| Formula | Space group | Functional | Result | experiment |
|---|---|---|---|---|
| Bi2O3 | P-421c | r2SCAN | ρ_calc 8.91 g/cc; energy above the convex hull of competing phases 8 meV atom⁻¹; cohesive energy (E_coh) 3.89 eV per atom | density = 9.14 g/cm³ (β, tetragonal); Bi2O3 (P21/c): cohesive energy = 1735.6 kJ/mol (298 K, standard enthalpy of atomisation) |
| CdS0.5625Te0.4375/ZnTe on ZnTe(001) | - | HSE06 + SOC | conduction band offset (second layer relative to the first layer) 1.128 eV; valence band offset (first layer relative to the second layer) -0.433 eV; calculated bandgap of the first layer 1.293 eV; calculated bandgap of the second layer 1.989 eV | - |